Computed values

| compound | space group | theory | E_ad of H using HSE06 [eV] | E_ad of S using HSE06 [eV] | difference in adsorption energies (H minus S) at the HSE06 level [eV] |
|---|---|---|---|---|---|
| LaMgNi2(001) surface | #62 | the study of adsorption in HSE06 (starting from r2SCAN's structures) | -0.59 | -2.407 | 1.81 |